Calculated properties

With r2SCAN, we obtain for Hf3PdCu2Al3 (P-62m) a shear modulus of 81.3 GPa, a Young's modulus of 206 GPa, a Poisson ratio of 0.27, a density of 9.52 g/cm³, a hydrostatic bulk modulus of 147 GPa and a universal anisotropy index of 0.36.
Calculations on V6O5F19 (P1) with r2SCAN+U+rVV10 yield a largest spin moment within a sphere of 0.74 μB.
Calculations on a defect pair of Zr-site Sr and Zr-site Mg in monoclinic zirconia (P2_1/c) with PBE0 (remark: the host may rearrange around Mg_Zr–Sr_Zr(-2)) yield a transition level above valence band (-2/-4) of 2.61 eV.
Calculations on Ga12RhSc3 (P4/mmm) with r2SCAN yield a states at the Fermi level per eV per atom of its element (Sc 3d) of 0.51, a states at the Fermi level per eV per atom of its element (Rh 4d) of 0.67, a states at the Fermi level per eV per atom of its element (Ga 4s) of 0.10 and a states at the Fermi level per eV per atom of its element (Ga 4p) of 0.21.